Calculated properties

Q: What does r2SCAN meta-GGA give for tetragonal Y5SiSe4 (#87)?
A: The elastic constant (C16) is 21.4 GPa.

Q: What does r2SCAN meta-GGA give for FeCoRuGe (F-43m)?
A: The elastic constant (C11) is 287 GPa, the elastic constant (C12) is 193 GPa and the elastic constant (C44) is 119 GPa.

Task: estimate the r2SCAN meta-GGA result for monoclinic Yb5Pd2 (#15).
Answer: elastic constant (C11) 63.5 GPa, elastic constant (C12) 24.7 GPa, elastic constant (C13) 33.4 GPa, elastic constant (C22) 55.5 GPa, elastic constant (C23) 34.9 GPa and elastic constant (C33) 72.0 GPa

Task: estimate the r²SCAN+U result for BiMnIrO6 (P42nm).
Answer: elastic constant (C11) 186 GPa, elastic constant (C12) 128 GPa, elastic constant (C13) 123 GPa, elastic constant (C33) 313 GPa, elastic constant (C44) 36.1 GPa and elastic constant (C66) 151 GPa

Task: estimate the r²SCAN+rVV10 result for C10H20CaN2O8S2 (P-1).
Answer: elastic constant (C11) 25.2 GPa, elastic constant (C12) 14.4 GPa, elastic constant (C13) 21.9 GPa, elastic constant (C22) 35.6 GPa, elastic constant (C23) 25.5 GPa and elastic constant (C33) 64.5 GPa

Task: estimate the r²SCAN+rVV10 result for monoclinic C20H22O4 (#5).
Answer: elastic constant (C46) 0.3 GPa

Task: estimate the r2SCAN meta-GGA result for tetragonal LaFeBN (#129).
Answer: elastic constant (C11) 218 GPa, elastic constant (C12) 163 GPa, elastic constant (C13) 71.5 GPa, elastic constant (C33) 233 GPa, elastic constant (C44) 70.4 GPa and elastic constant (C66) 135 GPa

Task: estimate the r2SCAN meta-GGA result for tetragonal YAu2Ga2 (#139).
Answer: elastic constant (C11) 113 GPa, elastic constant (C12) 102 GPa, elastic constant (C13) 98.8 GPa, elastic constant (C33) 149 GPa, elastic constant (C44) 36.5 GPa and elastic constant (C66) 41.5 GPa

Q: What does r2SCAN meta-GGA give for BaLaB12 (Fm-3m)?
A: The elastic constant (C11) is 454 GPa, the elastic constant (C12) is 23.4 GPa and the elastic constant (C44) is 110 GPa.

Task: estimate the r2SCAN meta-GGA result for cubic CaPd3S4 (#223).
Answer: elastic constant (C11) 169 GPa, elastic constant (C12) 74.8 GPa and elastic constant (C44) 27.7 GPa

Task: estimate the r2SCAN meta-GGA result for tetragonal HoTiSi (#129).
Answer: elastic constant (C11) 151 GPa, elastic constant (C12) 89.1 GPa, elastic constant (C13) 50.9 GPa, elastic constant (C33) 189 GPa, elastic constant (C44) 63.3 GPa and elastic constant (C66) 99.5 GPa

Task: estimate the r2SCAN meta-GGA result for monoclinic Sr2CuGe (#11).
Answer: elastic constant (C11) 39.1 GPa, elastic constant (C12) 18.1 GPa, elastic constant (C13) 16.4 GPa, elastic constant (C22) 95.5 GPa, elastic constant (C23) 17.9 GPa and elastic constant (C33) 55.9 GPa

Task: estimate the r2SCAN meta-GGA result for La5RhAu2 (Pbam).
Answer: elastic constant (C44) 15.6 GPa, elastic constant (C55) 16.1 GPa and elastic constant (C66) 14.1 GPa

Q: What does r2SCAN meta-GGA give for Y5Co2 (C2/c)?
A: The elastic constant (C11) is 71.1 GPa, the elastic constant (C12) is 34.4 GPa, the elastic constant (C13) is 32.8 GPa, the elastic constant (C22) is 79.9 GPa, the elastic constant (C23) is 33.4 GPa and the elastic constant (C33) is 71.5 GPa.

Q: What does r2SCAN meta-GGA give for ScMg2Ni9 (R-3m)?
A: The elastic constant (C11) is 262 GPa, the elastic constant (C12) is 112 GPa, the elastic constant (C13) is 90.5 GPa, the elastic constant (C33) is 287 GPa, the elastic constant (C44) is 66.2 GPa and the elastic constant (C14) is 11.3 GPa.

Q: What does r²SCAN+rVV10 give for orthorhombic BaCaMnSe3 (#63) (remark: elastically unstable)?
A: The elastic constant (C44) is -0.8 GPa, the elastic constant (C55) is 28.3 GPa and the elastic constant (C66) is 35.5 GPa.